Simulation summary

| Compound | Symmetry | experiment | Functional | Result |
|---|---|---|---|---|
| InZr2S4 | P2/m | - | r2SCAN+rVV10 | single-crystal elastic constant C46 -0.7 GPa |
| SmOsSi3 | I4mm, #107 | - | r2SCAN meta-GGA | DOS at the Fermi level 0.35 per eV per atom |
| Tl3BiSc2S6 | C2/m | - | r2SCAN meta-GGA | number of electrons in occupied 6s states per Tl atom 1.9; occupied Tl 6s band center relative to the valence band maximum -4.86 eV; number of electrons in occupied 6p states per Tl atom 0.9; number of electrons in occupied 6s states per Bi atom 2.0; occupied Bi 6s band center relative to the valence band maximum -10.34 eV; number of electrons in occupied 6p states per Bi atom 2.1 |
| cadmium(II) telluride | R-3m, #166 | CdTe (phase not stated): band gap 1.5 eV (unstressed) | rev-vdW-DF2 | calculated band-gap energy 0.49 eV |